Computed values

[HSE] Fe2 K3 O4 (Fdd2): largest absolute integrated magnetization in any Fe atomic sphere = 3.74 μ_B, largest absolute integrated magnetization in any O atomic sphere = 0.14 μ_B